Computed values

| Compound | Symmetry | System | Theory | Theoretical E<sub>g</sub> [eV] |
|---|---|---|---|---|
| FrFe(SeO4)2 | R-3 | - | HSE06 | 4.01 |
| RbKCaSnO<sub>4</sub> | P2/m | (001) plane strained biaxially by +1.5% | r2SCAN+rVV10+SOC | 2.71 |
| YOI | R-3m | +2.4% (0001) biaxial strain, out-of-plane dimension fixed | HSE06+D3(BJ) | 3.46 |
| CsNa<sub>2</sub>Bi | Pmmn | external pressure of 1.5 GPa | r2SCAN | 0.92 |